HISS+SOC predicts that Sc6PtSe2 (P-62m) (on the lattice of Sc6PtTe2) has a density of states within about 0.2 eV of the Fermi level of 0.717 states/eV per atom.

r2SCAN with spin–orbit coupling gives free holes in In₂CuPSe₂ (I4̄m2, #119) (remark: The undoped crystal's own electrons and holes change the coefficient by 10 μV/K or more up to 10¹⁸ per cm³ at 300 K, up to 10¹⁹ at 600 K and up to 10²⁰ at 900 K, and the second set's often at heavier doping and lower temperature too. Those values, of which some even have their sign reversed, hang on the gap, and on giving electrons and holes the same relaxation time. r2SCAN usually makes a gap too narrow) a Seebeck coefficient at 900 K (doping 1e+18 per cm³) of -80 μV/K, a Seebeck coefficient at 900 K (doping 1e+19 per cm³) of -27 μV/K, a Seebeck coefficient at 900 K (doping 1e+20 per cm³) of 266 μV/K and a Seebeck coefficient at 900 K (doping 1e+21 per cm³) of 160 μV/K.

r2SCAN+U gives HfPtNiO₆ (P4₂nm, #102) an electron density of states mass of 12 m_e, an effective density of conduction states at 300 K of 1.1e+21 per cm³, a distance to the next conduction band of its spin of 0.00 eV, a hole mass of 2.3 m_e, a hole density of states mass of 5.9 m_e and an effective density of valence states at 300 K of 3.6e+20 per cm³.

r2SCAN+rVV10 gives CdHg₄Pd₄Te (P4̄m2, #115) a net moment of 0.00 μB/atom.

r2SCAN with HSE06 band edges gives hydrogen in an interstitial position in ordered In₀.₂₅Ga₀.₇₅N (Cm, #8) a transition level above valence band (+1/0) of 2.16 eV and a transition level below conduction band (+1/0) of 0.02 eV.

r2SCAN predicts that ordered CdS₀.₇₅Te₀.₂₅ (Cm, #8) has an energy of formation of -0.73 eV/atom.

SCAN+rVV10 predicts that Mn3Ge2 (R-3m) (remark: doubtful: it includes the strain energy of another functional's geometry) has an energy of formation of -0.10 eV/atom.

r2SCAN with spin–orbit coupling gives Nb2Co2GaBi (I-42d) (remark: The undoped crystal's own electrons and holes change the coefficient by 10 μV/K or more up to 10¹⁹ per cm³ at 900 K, and the second set's often at heavier doping and lower temperature too. Those values hang on the gap, and on giving electrons and holes the same relaxation time. HSE06 gives these bands a gap of 1.25 eV) a undoped conductivity over relaxation time (a, 600 K) of 0.00046 ×10¹⁸ per Ω m s, a undoped conductivity over relaxation time (a, 900 K) of 0.031 ×10¹⁸ per Ω m s, a undoped conductivity over relaxation time (c, 600 K) of 0.00032 ×10¹⁸ per Ω m s and a undoped conductivity over relaxation time (c, 900 K) of 0.019 ×10¹⁸ per Ω m s.

r2SCAN gives BaNd2Ti3O10 (P21/m) (remark: it relaxed far from the starting structure) an electronic permittivity of 4.89.

r2SCAN gives LaTi2Ni2 (I4/mmm) a resistivity times mean free path along worst axis of 13.0 ×10⁻¹⁶ Ω m².

r2SCAN0 predicts that Cd6SeTe5 (P3m1) has a calculated smallest direct gap of 2.207 eV.

r2SCAN gives PdHfSc₂ (P4/mmm, #123) an elastic constant (C11) of 162 GPa, an elastic constant (C12) of 63.9 GPa, an elastic constant (C13) of 72.2 GPa, an elastic constant (C33) of 108 GPa, an elastic constant (C44) of 48.2 GPa and an elastic constant (C66) of 34.3 GPa.